Calculated properties

Task: estimate the rVV10 result for chalcopyrite silver aluminum sulfide in I-42d, #122.
Answer: volume of the conventional unit cell 348.8 Å³ and number of atoms in the cell 16

Task: estimate the r2SCAN+rVV10 result for tetragonal thallium uranium telluride Tl4UTe5 in I4/m, #87.
Answer: volume of the conventional unit cell 688.4 Å³, number of formula units Z 2 and volume per atom 34.42 Å³

Q: What does GGA-PBE give for rhombohedral lanthanum bismuth aluminum oxide LaBiAl2O6 in R32, #155?
A: The volume of the conventional unit cell (hexagonal axes, 30 atoms) is 333.8 Å³.

Task: estimate the GGA-PBEsol result for tetragonal RhCu4Zn5 intermetallic in P4/mmm, #123.
Answer: volume of the conventional unit cell 124.8 Å³, number of formula units Z 1 and volume per atom 12.48 Å³